## Lu3Pb7 [Cmmm]
PBEsol results
θD from elastic constants: 146.2 K

## Hf2BTe [R-3m, No. 166]
PBEsol results
θD from elastic constants: 345.8 K

## AlYSc2N4 [P3m1, No. 156]
PBEsol results
θD from elastic constants: 506.1 K

## RhRbTe2 [R-3m, No. 166]
PBEsol results
θD from elastic constants: 208.8 K